Simulation summary

crystal; symmetry; functional; result
MgN3Ti2; P-3m1; r2SCAN; "unit-cell volume 57.90 Å³; number of formula units Z 1"
KOH·3H2O; Cmm2; r2SCAN+rVV10; "unit-cell volume 371.0 Å³; number of atoms in the cell 48"
Al2BN2P; P3m1; MACE-MPA-0 (machine-learned potential); unit-cell volume (Z = 2) 136.4 Å³
InNaSnTe4; I-4; PBEsol; "unit-cell volume 529.6 Å³; number of formula units Z 2; volume per atom 37.83 Å³"
NiSb2; Fm-3m; SevenNet-l3i5 (machine-learned potential); unit-cell volume (12 atoms) 265.7 Å³
Ba2InP2; Cmc2_1; r2SCAN+rVV10; "unit-cell volume 637.0 Å³; number of atoms in the cell 20"
InPdPtY; F-43m; BEEF-vdW; unit-cell volume (Z = 4) 320.2 Å³
MnPPt5; P4/mmm; LDA; "unit-cell volume 101.6 Å³; number of formula units Z 1; volume per atom 14.51 Å³"
BaNbNO2; P4mm; HISS; "unit-cell volume 72.04 Å³; number of formula units Z 1"
Si23Ta49; P422; r2SCAN; "unit-cell volume 1163 Å³; number of atoms in the cell 72; volume per atom 16.15 Å³"
BaMg2S2Se; Immm; PET-OMat-S+D3(BJ) (machine-learned potential); "unit-cell volume (Z = 2) 283.9 Å³; volume per atom 23.66 Å³"
GaIO6Pb; P312; r2SCAN; unit-cell volume (9 atoms) 125.0 Å³
GeMn2Pt; P4/mmm; MS-B86bl; unit-cell volume (4 atoms) 54.05 Å³
NaCl-type SrTe; -; PBE; "unit-cell volume 303.4 Å³; number of atoms in the cell 8; volume per atom 37.92 Å³"
BGaMn; Cmmm; PBEsol; unit-cell volume (12 atoms) 128.3 Å³
Br6CdPb2; P-3; r2SCAN+rVV10; "unit-cell volume 281.2 Å³; number of atoms in the cell 9"